Within HSE06, In7N3As3Sb (Imm2) is found to have a volume of the conventional unit cell (Z = 2) of 637.8 Å³. Within r2SCAN, ReOs6 (Pnma) is found to have a volume of the conventional unit cell of 394.5 Å³ and a number of atoms in the cell of 28. Within r2SCAN, SnZn2Ir4Ge (P4/mmm) is found to have a volume of the conventional unit cell of 116.2 Å³ and a number of formula units Z of 1. Within r2SCAN+rVV10, Na3Pu2SbTe6 (C2/m) is found to have a volume of the conventional unit cell (24 atoms) of 769.7 Å³. Within WC, L11 PtCo (R-3m) is found to have a volume of the conventional unit cell (hexagonal axes, Z = 3) of 78.84 Å³. Within PBEsol, AgPd2Mg (P4/mmm) is found to have a volume of the conventional unit cell (Z = 1) of 61.89 Å³ and a volume per atom of 15.47 Å³. Cu2Zr (Cmcm) was studied in r2SCAN, where its volume of the conventional unit cell (12 atoms) equals 182.3 Å³. LaAl5Sr4 (P4/mmm) was studied in r2SCAN, where its volume of the conventional unit cell (Z = 1) equals 302.2 Å³ and its volume per atom equals 30.22 Å³. ZrHfBa2O6 (Fm-3m) was studied in SevenNet-0 (machine-learned potential), where its volume of the conventional unit cell (40 atoms) equals 604.5 Å³. Al5Cu3 (Pmmm) was studied in EAM (force field), where its volume of the conventional unit cell (Z = 1) equals 120.6 Å³ and its volume per atom equals 15.07 Å³. disodium ditelluride (P6_3/mmc) was studied in r2SCAN+rVV10, where its volume of the conventional unit cell equals 250.2 Å³ and its number of formula units Z equals 2. Within PBEsol, InNi2AgAu (R3m) is found to have a volume of the conventional unit cell (hexagonal axes) of 229.1 Å³ and a number of atoms in the cell of 15. Within r2SCAN+U+rVV10, NaFeCl3 (P21/m) is found to have a volume of the conventional unit cell of 225.0 Å³ and a number of atoms in the cell of 10. Sc2BAlN4 (P3m1) was studied in r2SCAN, where its volume of the conventional unit cell equals 90.63 Å³, its number of formula units Z equals 1 and its volume per atom equals 11.33 Å³. Within r2SCAN, skutterudite iridium triarsenide is found to have a volume of the conventional unit cell (32 atoms) of 617.3 Å³. Bi5MnV8Ti2 (I422) was studied in PBE, where its volume of the conventional unit cell equals 584.0 Å³ and its number of atoms in the cell equals 32.